{"formula": "BiInS2", "sg": "No. 12", "xc": "r2SCAN+rVV10", "elastic constant C11 [GPa]": 161, "elastic constant C12 [GPa]": 24.7, "elastic constant C13 [GPa]": 21.1, "elastic constant C22 [GPa]": 83.2, "elastic constant C23 [GPa]": 31.7, "elastic constant C33 [GPa]": 69.8}
{"formula": "Pt2SeS3", "sg": "C2/m", "case": "at 300 K", "xc": "r2SCAN+rVV10", "a-axis lattice thermal conductivity [W/(m K)]": 38, "lattice thermal conductivity along the b axis [W/(m K)]": 110, "κph ∥ c [W/(m K)]": 82}
{"formula": "ScCuGe", "sg": "P-62m", "case": "electrons", "xc": "r2SCAN + SOC", "remark": "The undoped crystal's own electrons and holes change the coefficient by 10 μV/K or more up to 10²¹ per cm³ at 300 K, up to 10²¹ at 600 K and up to 10²¹ at 900 K, and the second set's often at heavier doping and lower temperature too. Those values hang on the overlap, and on giving electrons and holes the same relaxation time. r2SCAN can close a real gap. HSE06 gives these bands no gap", "absolute Seebeck coefficient S(T = 900 K) at doping level N = 1e+18 cm⁻³ [μV K⁻¹]": -8, "absolute Seebeck coefficient S(T = 900 K) at doping level N = 1e+19 cm⁻³ [μV K⁻¹]": -8, "absolute Seebeck coefficient S(T = 900 K) at doping level N = 1e+20 cm⁻³ [μV K⁻¹]": -9, "absolute Seebeck coefficient S(T = 900 K) at doping level N = 1e+21 cm⁻³ [μV K⁻¹]": -16}
{"formula": "HfAuZn3", "sg": "No. 62", "xc": "DFT (r2SCAN)", "Hf 5d orbital occupancy per atom": 3.5, "hafnium 5d band centre (filled states only, Fermi level at zero) [eV]": -1.97, "Au 5d orbital occupancy per atom": 9.7, "gold 5d band centre (filled states only, Fermi level at zero) [eV]": -5.26, "Zn 3d orbital occupancy per atom": 10, "zinc 3d band centre (filled states only, Fermi level at zero) [eV]": -7.55}
{"formula": "Ti3Pd4In2", "sg": "No. 164", "xc": "DFT (LDA)", "DOS near EF (about ±0.2 eV) [states/eV per atom]": 0.918, "maximum local spin moment [μB]": 0.000}
{"formula": "Zr4CoN2", "sg": "Cmcm", "xc": "DFT (r2SCAN)", "d(log moment)/d(log volume)": 5.89, "K [GPa]": 179}
{"formula": "pyrochlore La2Hf2O7", "sg": "No. 227", "xc": "DFT (r2SCAN)", "maximum polar-mode LO frequency ωLO [cm-1]": 646}
{"formula": "Cr2VS4", "sg": "No. 55", "xc": "DFT (r2SCAN)", "Drude plasma frequency [eV]": 1.49, "root-mean-square Fermi velocity [×10⁵ m/s]": 1.87, "ρλ [×10⁻¹⁶ Ω m²]": 46.9, "lowest plasma frequency ωp [eV]": 0.77, "maximum Drude plasma frequency [eV]": 1.81, "resistivity × MFP along the best axis [×10⁻¹⁶ Ω m²]": 32.1}
{"formula": "MgMnGa4Se8", "sg": "No. 81", "case": "at T = 300 K", "xc": "r2SCAN+rVV10", "lattice contribution to the thermal conductivity [W/(m K)]": 6.0, "lattice thermal conductivity without isotope scattering [W/(m K)]": 6.1, "polycrystalline lattice thermal conductivity (100 nm grain size) [W/(m K)]": 3.1, "lattice thermal diffusivity αL [mm²/s]": 3.8, "CV per unit volume [MJ/(m³ K)]": 1.56, "mode-heat-capacity-weighted average anharmonic linewidth as a percentage of frequency": 0.82}
{"formula": "CuCdHgGaTe4", "sg": "No. 82", "xc": "B1WC", "calculated band gap [eV]": 0.82}
{"formula": "NaLa2TaO6", "sg": "P21/c", "xc": "DFT-PBEsol", "softest optical mode frequency at q = 0 (negative if unstable) [cm-1]": 58.74, "mean electronic dielectric constant ε∞": 4.563, "long-wavelength index of refraction (isotropic average)": 2.136}
{"formula": "Ba3Ru2P4", "sg": "No. 39", "xc": "DFT (r2SCAN)", "volumetric mass density [g/cc]": 5.20, "E_compound − E_competing phases [meV/atom]": 24, "atomization energy per atom [eV/atom]": 4.71, "density of states at the Fermi energy [per eV per atom]": 0.20}